DFT results

- Cr₉Fe₇₀P₂₁ metallic glass: r2SCAN (remark: a learned potential made the glass) S_vib(300 K) 3.45 k_B per atom, zero-point vibrational energy (ZPVE) 39.4 meV atom⁻¹